Computed values

ZrHf₃N₄ (zirconium hafnium nitride) in Pm3̄m
functional: DFT-PBE
atomic volume: 11.9 Å³ per atom

K₂PbMgI₆ (potassium lead magnesium iodide) in P312
functional: r2SCAN+rVV10
atomic volume: 41.6 Å³ per atom